DFT results

| Compound | Symmetry | Functional | Heat capacity at constant volume (50 K) [J/(mol K)] | Heat capacity at constant volume (100 K) [J/(mol K)] | Heat capacity at constant volume (200 K) [J/(mol K)] | Heat capacity at constant volume (298 K) [J/(mol K)] | Heat capacity at constant volume (600 K) [J/(mol K)] | Heat capacity at constant volume (1000 K) [J/(mol K)] |
|---|---|---|---|---|---|---|---|---|
| Mn3O2Sb2Sr2 | I4/mmm | r2SCAN | 66.6 | 139.5 | 193.5 | 208.8 | 220.5 | 223.2 |